Calculated properties

compound & space group & theory & remark & magnetic moment per atom [μB per atom] & experiment \\
\hline
monoclinic germanium monophosphide & - & r2SCAN+D4 & - & 0.00 & - \\
trigonal AlMo4VC4 & P3m1 & r²SCAN & - & 0.00 & - \\
monoclinic Ta2YLuO8 & C2 & PBE0 & - & 0.00 & - \\
alpha-tin(II) selenide & - & optB86b-vdW & - & 0.00 & - \\
LaCu2O4 & I41/a & PBEsol & the magnetic order is undecided & 0.00 & - \\
KPt4B4 & I4/m & PBE & - & 0.00 & - \\
CsIn3Al2Te8 & C2/m & r2SCAN+rVV10 & - & 0.00 & - \\
monoclinic V2Cr3Mg3S8 & C2 & r²SCAN & - & 0.00 & - \\
epsilon-tetramanganese nitride & - & r²SCAN & - & 1.16 & saturation moment per atom 0.2 μB (0 K) \\
CaLaRu4Be4 & P4/mmm & r2SCAN+rVV10 & - & 0.00 & - \\
trigonal Bi2NdNa3 & P-3m1 & r2SCAN+rVV10 & 4f moments left out & 0.00 & - \\
tetragonal AlTl4CsS4 & I-4 & r2SCAN+rVV10 & - & 0.00 & - \\